Calculated properties

| Compound | Symmetry | Method | Proportion of the positive thermal expansion contribution cancelled by negative-Grüneisen phonons at 300 K in HSE06 [%] | Mean linear thermal expansivity at T = 300 K from fully quasi-harmonic HSE06 phonons [×10⁻⁶ K⁻¹] | Thermoelastic relaxation strength at 300 K (HSE06) [parts per thousand] |
|---|---|---|---|---|---|
| Ti2Si2O7 | C2/m, No. 12 | DFT-HSE06 | 13 | 3.3 | 1.79 |